First-principles data

DFT (r2SCAN) run on CuSc2 in Pnma finished: states at the Fermi level per eV per atom of its element (Sc 3d) = 0.72, states at the Fermi level per eV per atom of its element (Cu 3d) = 0.061
r2SCAN+U shifted to the HSE06 gap run on V4Pb3O3F19 in Cc finished: refractive index at long wavelengths = 1.73, electronic permittivity = 3.01, refractive index at 589 nm = 1.76, birefringence at long wavelengths = 0.026, birefringence at 589 nm = 0.028, Abbe number = 38